Computed values

amorphous O₀.₆₂₅Al₀.₂₅Si₀.₁₂₅, Zn dopant on an Al site by HSE06 (remark: this method missed its lab check; a learned potential made the glass; HSE06 spreads holes too much in silica; only 3 of 6 sites gave a value) → σ of the vertical level E − EV over sites, q = 0 → -1 0.25 eV